Simulation summary

With LDA, we obtain for Ti2GeC in No. 160 a cell volume V (hexagonal axes, 12 atoms) of 152.9 Å³.
Calculations on KMnHO in No. 64 with r2SCAN+rVV10 yield a unit-cell volume of 484.8 Å³ and a number of atoms in the cell of 32.
With vdW-DF3-opt2, we obtain for TlSbO3 in No. 163 a unit cell volume (20 atoms) of 358.2 Å³ and a volume per atom of 17.91 Å³.
Calculations on B2 RuAl in Pm-3m with PBE yield a unit cell volume of 27.11 Å³ and a number of formula units Z of 1.
With HISS, we obtain for Hf2TaNbCr2N6 in No. 5 (remark: doubtful) a volume of the conventional unit cell of 254.0 Å³ and a number of formula units Z of 2.
With r²SCAN, we obtain for HfAl4C4 in No. 164 a unit cell volume of 209.5 Å³ and a number of atoms in the cell of 18.
Calculations on Ta3Hf2C5 in No. 139 with PBEsol yield a unit cell volume of 228.4 Å³ and a number of atoms in the cell of 20.
With TM, we obtain for BaSrNi2O6 in P-6m2 a volume of the conventional unit cell of 124.9 Å³ and a number of formula units Z of 1.
With LDA, we obtain for rock-salt CsH in Fm-3m a unit cell volume (Z = 4) of 227.6 Å³.
Calculations on SbTeBr in Pnma with r2SCAN+D4 yield a cell volume of 399.2 Å³ and a number of atoms in the cell of 12.
With SevenNet-0 (machine-learned potential), we obtain for PdCu2Te6 in P-31m a cell volume of 219.4 Å³, a number of formula units Z of 1 and a volume per atom of 24.38 Å³.
Calculations on LaNi in C2/m with PET-OMat-S (machine-learned potential) yield a unit-cell volume of 209.7 Å³ and a number of atoms in the cell of 8.